DFT results

At the r²SCAN level, tetragonal CuCoP [P4/nmm, no. 129] shows a worst-axis ρ_0λ of 14.4 ×10⁻¹⁶ Ω m² and a current spin polarisation P of 26 %.

At the r²SCAN level, monoclinic CoLaGeSi [P21/m, no. 11] shows a worst-axis ρ_0λ of 30.0 ×10⁻¹⁶ Ω m² and a current spin polarisation P of 34 %.

According to r²SCAN, orthorhombic Al3Ag4Y2 [Fmmm, no. 69] has a worst-axis ρ_0λ of 21.9 ×10⁻¹⁶ Ω m².

At the r²SCAN level, hexagonal InAg2La [P63/mmc, no. 194] shows a worst-axis ρ_0λ of 18.2 ×10⁻¹⁶ Ω m².

At the r²SCAN level, HoRhSn [P-62m] shows a worst-axis ρ_0λ of 28.9 ×10⁻¹⁶ Ω m².

According to r²SCAN, orthorhombic Au5Ag7 [Pmm2, no. 25] has a worst-axis ρ_0λ of 11.5 ×10⁻¹⁶ Ω m².

According to r²SCAN, monoclinic RuNi6V2 [C2/m, no. 12] has a worst-axis ρ_0λ of 13.9 ×10⁻¹⁶ Ω m² and a current spin polarisation P of 14 %.

At the r²SCAN level, rhombohedral Mg7La2 [R-3m, no. 166] shows a worst-axis ρ_0λ of 24.1 ×10⁻¹⁶ Ω m².

At the r²SCAN level, tetragonal ScMg2CBi [P4/mmm, no. 123] shows a worst-axis ρ_0λ of 102 ×10⁻¹⁶ Ω m².

According to r²SCAN, tetragonal Al2GaV5 [I4/mmm, no. 139] has a worst-axis ρ_0λ of 14.9 ×10⁻¹⁶ Ω m².

At the r²SCAN level, tetragonal Al2InPd5 [I4/mmm, no. 139] shows a worst-axis ρ_0λ of 12.5 ×10⁻¹⁶ Ω m².

At the r²SCAN level, Ag6CrSiO8 [I41/amd] shows a worst-axis ρ_0λ of 531 ×10⁻¹⁶ Ω m².

At the r²SCAN level, Ta4VFe3 [Pmmm] shows a worst-axis ρ_0λ of 17.0 ×10⁻¹⁶ Ω m².

At the r²SCAN level, tetragonal Ni11As8 [P41212, no. 92] shows a worst-axis ρ_0λ of 70.8 ×10⁻¹⁶ Ω m².

According to r²SCAN, La2Rh2PtSi3 [Amm2] has a worst-axis ρ_0λ of 25.2 ×10⁻¹⁶ Ω m².

According to r²SCAN, tetragonal Ir3RhY2P4 [P-4m2, no. 115] has a worst-axis ρ_0λ of 25.7 ×10⁻¹⁶ Ω m².